DFT results

Compound & Space group & Method & Result \\
\hline
WCrPt$_6$ & P4/mmm, #123 & r2SCAN & partial DOS of W 5d states at E$_F$ per eV and W atom 0.96; partial DOS of Cr 3d states at E$_F$ per eV and Cr atom 0.73; partial DOS of Pt 5d states at E$_F$ per eV and Pt atom 0.49 \\
SrY$_2$Ge$_2$ & P4/mbm, #127 & r2SCAN & partial DOS of Y 4d states at E$_F$ per eV and Y atom 0.48; partial DOS of Sr 4d states at E$_F$ per eV and Sr atom 0.32; partial DOS of Ge 4s states at E$_F$ per eV and Ge atom 0.011; partial DOS of Ge 4p states at E$_F$ per eV and Ge atom 0.13 \\
SrLaAg$_3$ & Cmcm, #63 & r2SCAN & partial DOS of Sr 4d states at E$_F$ per eV and Sr atom 0.43; partial DOS of La 5d states at E$_F$ per eV and La atom 1.20; partial DOS of La 4f states at E$_F$ per eV and La atom 0.12; partial DOS of Ag 4d states at E$_F$ per eV and Ag atom 0.031 \\
Fe$_3$Ga$_2$ & R$\bar{3}$m, #166 & r2SCAN & partial DOS of Fe 3d states at E$_F$ per eV and Fe atom 0.58; partial DOS of Ga 4s states at E$_F$ per eV and Ga atom 0.030; partial DOS of Ga 4p states at E$_F$ per eV and Ga atom 0.22 \\
RbPtUTe$_3$ & Cmcm, #63 & r2SCAN+rVV10 & partial DOS of Pt 5d states at E$_F$ per eV and Pt atom 0.42; partial DOS of U 6d states at E$_F$ per eV and U atom 0.13; partial DOS of U 5f states at E$_F$ per eV and U atom 0.88; partial DOS of Te 5s states at E$_F$ per eV and Te atom 0.004; partial DOS of Te 5p states at E$_F$ per eV and Te atom 0.23 \\
Ba$_2$RhZn$_3$ & Fmmm, #69 & r2SCAN & partial DOS of Ba 5d states at E$_F$ per eV and Ba atom 0.90; partial DOS of Rh 4d states at E$_F$ per eV and Rh atom 0.49; partial DOS of Zn 3d states at E$_F$ per eV and Zn atom 0.009 \\
MgRhCuAu & Pmmm, #47 & r2SCAN & partial DOS of Rh 4d states at E$_F$ per eV and Rh atom 1.28; partial DOS of Cu 3d states at E$_F$ per eV and Cu atom 0.24; partial DOS of Au 5d states at E$_F$ per eV and Au atom 0.12 \\
LaPd$_6$Al$_{12}$ & R$\bar{3}$m, #166 & r2SCAN & partial DOS of La 5d states at E$_F$ per eV and La atom 0.71; partial DOS of La 4f states at E$_F$ per eV and La atom 0.23; partial DOS of Pd 4d states at E$_F$ per eV and Pd atom 0.14; partial DOS of Al 3p states at E$_F$ per eV and Al atom 0.25 \\
Cu$_2$FeTi$_3$S$_8$ & R$\bar{3}$m, #166 & r2SCAN & partial DOS of Cu 3d states at E$_F$ per eV and Cu atom 0.084; partial DOS of Fe 3d states at E$_F$ per eV and Fe atom 1.66; partial DOS of Ti 3d states at E$_F$ per eV and Ti atom 0.95; partial DOS of S 3p states at E$_F$ per eV and S atom 0.086 \\
ZrPd6Pt & P4/mmm & r2SCAN & partial DOS of Zr 4d states at E$_F$ per eV and Zr atom 0.44; partial DOS of Pd 4d states at E$_F$ per eV and Pd atom 0.62; partial DOS of Pt 5d states at E$_F$ per eV and Pt atom 1.31 \\
TiFeRhSn & F$\bar{4}$3m, #216 & r2SCAN & partial DOS of Ti 3d states at E$_F$ per eV and Ti atom 0.36; partial DOS of Fe 3d states at E$_F$ per eV and Fe atom 0.50; partial DOS of Rh 4d states at E$_F$ per eV and Rh atom 0.26; partial DOS of Sn 5s states at E$_F$ per eV and Sn atom 0.013; partial DOS of Sn 5p states at E$_F$ per eV and Sn atom 0.14 \\
Ca$_4$SbTe$_3$ & Pm$\bar{3}$m, #221 & r2SCAN+rVV10 & partial DOS of Ca 3d states at E$_F$ per eV and Ca atom 0.16; partial DOS of Sb 5s states at E$_F$ per eV and Sb atom 0.004; partial DOS of Sb 5p states at E$_F$ per eV and Sb atom 2.59; partial DOS of Te 5s states at E$_F$ per eV and Te atom 0.002; partial DOS of Te 5p states at E$_F$ per eV and Te atom 0.33 \\
MoMnRh$_2$ & I4/mmm, #139 & r2SCAN & partial DOS of Mo 4d states at E$_F$ per eV and Mo atom 0.90; partial DOS of Mn 3d states at E$_F$ per eV and Mn atom 0.61; partial DOS of Rh 4d states at E$_F$ per eV and Rh atom 0.61 \\
Ca$_4$In$_3$ & R$\bar{3}$m, #166 & r2SCAN & partial DOS of Ca 3d states at E$_F$ per eV and Ca atom 0.24; partial DOS of In 5s states at E$_F$ per eV and In atom 0.045; partial DOS of In 5p states at E$_F$ per eV and In atom 0.60 \\
Nb$_4$MoSb$_4$ & I4/m, #87 & r2SCAN & partial DOS of Nb 4d states at E$_F$ per eV and Nb atom 0.73; partial DOS of Mo 4d states at E$_F$ per eV and Mo atom 0.30; partial DOS of Sb 5s states at E$_F$ per eV and Sb atom 0.012; partial DOS of Sb 5p states at E$_F$ per eV and Sb atom 0.11 \\
Ca$_6$Zn$_{16}$N & Im$\bar{3}$m, #229 & r2SCAN & partial DOS of Ca 3d states at E$_F$ per eV and Ca atom 0.84; partial DOS of Zn 3d states at E$_F$ per eV and Zn atom 0.011; partial DOS of N 2p states at E$_F$ per eV and N atom 0.16 \\
Co3N & P6322 & r2SCAN & partial DOS of Co 3d states at E$_F$ per eV and Co atom 0.51; partial DOS of N 2p states at E$_F$ per eV and N atom 0.095 \\
CaTa$_2$F$_{11}$ & Ibam, #72 & r2SCAN & partial DOS of Ca 3d states at E$_F$ per eV and Ca atom 0.004; partial DOS of Ta 5d states at E$_F$ per eV and Ta atom 0.33; partial DOS of F 2p states at E$_F$ per eV and F atom 0.015 \\
Nb$_3$NiAl$_3$Ge$_2$ & P$\bar{6}$2m, #189 & r2SCAN & partial DOS of Nb 4d states at E$_F$ per eV and Nb atom 0.60; partial DOS of Ni 3d states at E$_F$ per eV and Ni atom 0.17; partial DOS of Al 3p states at E$_F$ per eV and Al atom 0.077; partial DOS of Ge 4s states at E$_F$ per eV and Ge atom 0.003; partial DOS of Ge 4p states at E$_F$ per eV and Ge atom 0.025 \\
SrAg$_2$InAl & Imm2, #44 & r2SCAN & partial DOS of Sr 4d states at E$_F$ per eV and Sr atom 0.49; partial DOS of Ag 4d states at E$_F$ per eV and Ag atom 0.051; partial DOS of In 5s states at E$_F$ per eV and In atom 0.050; partial DOS of In 5p states at E$_F$ per eV and In atom 0.40; partial DOS of Al 3p states at E$_F$ per eV and Al atom 0.54 \\
BaCoAl6 & P4/mmm & r2SCAN & partial DOS of Ba 5d states at E$_F$ per eV and Ba atom 0.42; partial DOS of Co 3d states at E$_F$ per eV and Co atom 0.94; partial DOS of Al 3p states at E$_F$ per eV and Al atom 0.31 \\
YSc$_2$Al$_6$ & P6/mmm, #191 & r2SCAN & partial DOS of Y 4d states at E$_F$ per eV and Y atom 0.55; partial DOS of Sc 3d states at E$_F$ per eV and Sc atom 0.64; partial DOS of Al 3p states at E$_F$ per eV and Al atom 0.18 \\
CrMnZn & Imm2, #44 & r2SCAN & partial DOS of Cr 3d states at E$_F$ per eV and Cr atom 0.36; partial DOS of Mn 3d states at E$_F$ per eV and Mn atom 0.21; partial DOS of Zn 3d states at E$_F$ per eV and Zn atom 0.003 \\
Na$_2$MnCrTe$_4$ & P2/m, #10 & r2SCAN+rVV10 & partial DOS of Mn 3d states at E$_F$ per eV and Mn atom 0.31; partial DOS of Cr 3d states at E$_F$ per eV and Cr atom 0.11; partial DOS of Te 5s states at E$_F$ per eV and Te atom 0.009; partial DOS of Te 5p states at E$_F$ per eV and Te atom 0.41 \\